Computed values

Within r2SCAN, rhombohedral Na2ScO6Cl [R-3] is found to have a unit cell volume (hexagonal axes, 30 atoms) of 301.4 Å³.

Within PET-OMat-S (machine-learned potential), rhombohedral Ti4VN5 [R-3m] is found to have a unit cell volume (hexagonal axes, Z = 3) of 283.2 Å³.

Within r2SCAN+U, monoclinic FeP2O6 [C2/c] is found to have a unit cell volume (Z = 8) of 877.7 Å³ and a volume per atom of 12.19 Å³.

wurtzite InAs [P63mc] was studied in PBE, where its unit cell volume equals 118.5 Å³ and its number of atoms in the cell equals 4.

hexagonal LiBC [P-6m2] was studied in r2SCAN, where its unit cell volume (Z = 1) equals 22.98 Å³.

Within LDA, rhombohedral Pb3MgSnS5 [R3m] is found to have a unit cell volume (hexagonal axes, 30 atoms) of 685.4 Å³ and a volume per atom of 22.85 Å³.

monoclinic HfNb2Ga3 [P2/m] was studied in r2SCAN, where its unit cell volume (6 atoms) equals 101.3 Å³.

cubic HfZr3Zn4 [Im-3m] was studied in PBEsol, where its unit cell volume equals 283.3 Å³ and its number of formula units Z equals 2.